Computed values

ZrVP₂O₈ (space group C2/m) | r²SCAN+U | stiffness matrix element C11 139 GPa | stiffness matrix element C12 76.7 GPa | stiffness matrix element C13 42.9 GPa | stiffness matrix element C22 270 GPa | stiffness matrix element C23 87.3 GPa | stiffness matrix element C33 115 GPa